Q: What does PET-OMAD-S (machine-learned potential) give for AuSbTe in C2/c (remark: doubtful: it relaxed to a cell whose proportions differ from the given one's by over 8%)?
A: The energy of formation is -0.10 eV per atom.

Q: What does r2SCAN give for ordered Mg$_{2.5}$Cd$_{0.5}$Zn$_{2}$Sn in I4/mmm?
A: The lowest optical phonon at the zone centre (negative if imaginary) is 26.69 cm⁻¹.

Task: estimate the r2SCAN+rVV10 result for GaSeSi in R-3m (temp. 600 K).
Answer: frequency below which heat is carried in 100 nm grains (50%) 73 cm-1 and frequency below which heat is carried in 100 nm grains (90%) 170 cm-1

Task: estimate the HSE06 result for AcCoAsO6 in C2.
Answer: sizes of the largest moments within atomic spheres (Co) 0.94 μB

Q: What does r2SCAN+rVV10 give for Hg11Ga4P4Cl16 in C2/m?
A: The nearest neighbours (Ga–Cl) is 2.15 Å, the nearest neighbours (Hg–P) is 2.37 Å and the nearest neighbours (Hg–Hg) is 2.58 Å.

Task: estimate the r2SCAN result for AuRhSr$_{3}$ in P2$_{1}$/c.
Answer: resistivity times mean free path along worst axis 60.9 ×10⁻¹⁶ Ω m²

Task: estimate the r2SCAN result for Ag$_{3}$CoLa$_{4}$ in P4/mmm.
Answer: energy of formation -0.18 eV per atom

Task: estimate the r2SCAN with HSE06 band edges result for iron substituting for magnesium (Fe$_{Mg}$) in Al$_{2}$MgS$_{4}$ in Pnma (remark: further charges may be stable).
Answer: transition level above valence band (+2/+1) 0.07 eV, transition level below conduction band (+2/+1) 3.99 eV, transition level above valence band (+1/0) 1.34 eV, transition level below conduction band (+1/0) 2.73 eV, transition level above valence band (0/-1) 3.37 eV and transition level below conduction band (0/-1) 0.69 eV

Q: What does r2SCAN+rVV10 give for MoSeS on HfSe2?
A: The binding energy is 15.58 meV/Å², the spacing is 3.414 Å and the interface dipole is 0.013 eV.

Q: What does PET-OMat-S (machine-learned potential) give for ordered Ta$_{0.5}$Nb$_{1.5}$CN in P-6m2?
A: The energy of formation is -0.80 eV per atom.

Task: estimate the r2SCAN+D3, Reuss's bound, as under hydrostatic pressure result for CoBr2 in P-3m1 (remark: D3 may have made this false).
Answer: bulk modulus 21 GPa
In the lab, CoBr2 (P-3m1) shows a bulk modulus of 24.9 GPa.

Task: estimate the r2SCAN result for Ga$_{5}$MgPd$_{2}$ in Immm.
Answer: mean Bader basin volume (Mg) 7.3 Å³, mean Bader basin volume (Pd) 22.7 Å³ and mean Bader basin volume (Ga) 16.5 Å³